{"formula": "Li2Ti2CoIrSi2", "sg": "P-4m2", "xc": "r2SCAN", "computed Eg^dir [eV]": 1.58, "computed E_gap with SO coupling [eV]": 1.25}